Calculated properties

crystal & symmetry & system & method & remark & result \\
\hline
Al5C3N & P6_3/mmc, no. 194 & - & r2SCAN meta-GGA & - & heat of formation -0.5 eV atom⁻¹ \\
InSnSbSe & R3m, no. 160 & - & r2SCAN with spin–orbit coupling & The undoped crystal's own electrons and holes change the coefficient by 10 μV/K or more up to 10²⁰ per cm³ at 300 K, up to 10²⁰ at 600 K and up to 10²¹ at 900 K, and the second set's often at heavier doping and lower temperature too. Those values hang on the overlap, and on giving electrons and holes the same relaxation time. r2SCAN can close a real gap. HSE06 gives these bands no gap & undoped Seebeck coefficient α at 300 K (scattering rate ∝ DOS) -51 μV K⁻¹; undoped Seebeck coefficient α at 600 K (scattering rate ∝ DOS) -58 μV K⁻¹; undoped Seebeck coefficient α at 900 K (scattering rate ∝ DOS) -48 μV K⁻¹ \\
Ge0.875Sn0.125/Si0.4375Ge0.5625 grown on Ge0.9Sn0.1(001) & - & - & HSE06 with spin–orbit coupling & - & ΔEc (Si0.4375Ge0.5625 relative to Ge0.875Sn0.125) -0.131 eV; ΔEv (Ge0.875Sn0.125 relative to Si0.4375Ge0.5625) 0.286 eV; calculated Eg(Ge0.875Sn0.125) 0.280 eV; calculated Eg(Si0.4375Ge0.5625) 0.435 eV \\
Ba2Ge2Te5 & Pna21 & N on Te's site, site 4a at 0.06 0.68 0.95, in the growth that favours it most & r2SCAN+rVV10 with HSE06 band edges & - & midgap formation energy 2.55 eV \\